- W2O3I4 [C2/m]: rev-vdW-DF2 volume of the unit cell (Z = 4) 933.8 Å³
- PaCl3 [Cmcm]: r²SCAN+rVV10 volume of the unit cell 464.5 Å³, number of atoms in the cell 16
- germanium disulphide [I-42d]: optB88-vdW (remark: doubtful: it relaxed to a cell whose proportions differ from the given one's by over 8%) conventional cell volume (12 atoms) 283.8 Å³
- AlCoMgCu4Cs4F24 [P2/m]: r²SCAN+U unit cell volume 532.7 Å³, number of formula units Z 1